monoclinic Ca₂PdZrO₆ (space group P2₁/m, no. 11)
functional: PET-MAD, harmonic, at constant volume, on a structure that the potential relaxed and DFT didn't
constant-volume heat capacity CV at 298 K (MLIP, harmonic approximation): 193 J/(mol K)

Sr5Au2Bi (space group I4/mcm)
functional: r²SCAN
convex hull distance ΔE_hull: 23 meV atom⁻¹
crystal binding energy relative to isolated atoms: 3.04 eV/atom
density of states at the Fermi energy: 0.46 per eV per atom
Sommerfeld parameter γ from the bare DOS at EF: 8.64 mJ/(mol K²)
density: 6.16 g/cm3
heat of formation with spin-orbit effects included: -0.774 eV/atom

tetragonal CaPtAl₅ (space group P4/mmm, no. 123)
functional: r²SCAN
convex hull distance ΔE_hull: 95 meV atom⁻¹
crystal binding energy relative to isolated atoms: 4.21 eV/atom
density of states at the Fermi energy: 0.24 per eV per atom
Sommerfeld parameter γ from the bare DOS at EF: 3.99 mJ/(mol K²)
density: 4.79 g/cm3
heat of formation with spin-orbit effects included: -0.534 eV/atom

Lu2Mn2O7 (space group Fd-3m)
functional: r2SCAN+U
CV at 50 K: 30 J/(mol K)
CV at 100 K: 75 J/(mol K)
CV at 200 K: 156 J/(mol K)
CV at 298 K: 204 J/(mol K)
CV at 600 K: 253 J/(mol K)
CV at 1000 K: 266 J/(mol K)

cubic HoCu₄Cd (space group F-43m, no. 216)
functional: r²SCAN
convex hull distance ΔE_hull: 0.0 meV atom⁻¹
density of states at the Fermi energy: 0.43 per eV per atom
Sommerfeld parameter γ from the bare DOS at EF: 6.12 mJ/(mol K²)
density: 9.77 g/cm3

trigonal Mg₂Al₂Te₂S₃ (space group P-3m1, no. 164)
functional: r2SCAN+rVV10
CV at 50 K: 54.0 J/(mol K)
CV at 100 K: 120.6 J/(mol K)
CV at 200 K: 181.8 J/(mol K)
CV at 298 K: 202.5 J/(mol K)
CV at 600 K: 218.7 J/(mol K)
CV at 1000 K: 222.3 J/(mol K)

SrAg4Sb2 (space group R-3m)
functional: r²SCAN
convex hull distance ΔE_hull: 14 meV atom⁻¹
crystal binding energy relative to isolated atoms: 2.99 eV/atom
density of states at the Fermi energy: 0.12 per eV per atom
Sommerfeld parameter γ from the bare DOS at EF: 2.03 mJ/(mol K²)
density: 7.68 g/cm3
heat of formation with spin-orbit effects included: -0.362 eV/atom

Hf4MnGa (space group P4/mcc)
functional: PBEsol+DMFT
Sommerfeld coefficient γ: 22.764 mJ/(mol K²)

Ti2SiMoC4 (space group P3m1)
functional: PBEsol+DMFT
Sommerfeld coefficient γ: 10.776 mJ/(mol K²)

orthorhombic TaNb₁₂Al₃ (space group Pmmm, no. 47)
functional: r²SCAN
convex hull distance ΔE_hull: 7 meV atom⁻¹
crystal binding energy relative to isolated atoms: 6.19 eV/atom
density of states at the Fermi energy: 1.08 per eV per atom
Sommerfeld parameter γ from the bare DOS at EF: 40.5 mJ/(mol K²)
density: 8.10 g/cm3
heat of formation with spin-orbit effects included: -0.192 eV/atom

BaScIn (space group P4/nmm)
functional: r²SCAN
convex hull distance ΔE_hull: 14 meV atom⁻¹
crystal binding energy relative to isolated atoms: 3.26 eV/atom
density of states at the Fermi energy: 0.05 per eV per atom
Sommerfeld parameter γ from the bare DOS at EF: 0.33 mJ/(mol K²)
density: 4.69 g/cm3

orthorhombic Ti₂GeSi₂ (space group Immm, no. 71)
functional: PBEsol+DMFT
Sommerfeld coefficient γ: 3.515 mJ/(mol K²)